First-principles data

According to r²SCAN, the Ca-Zn-Al compound Ca$_3$Zn$_9$Al$_2$ [Immm, orthorhombic] has an interband contribution to ε$_2$ at 3 eV of 11 and an interband contribution to ε$_2$ at 5 eV of 4.6.
According to LDA, the Nb-Au compound Nb$_2$Au [I4/mcm, tetragonal] has a mean atomic volume of 17.6 A^3/atom.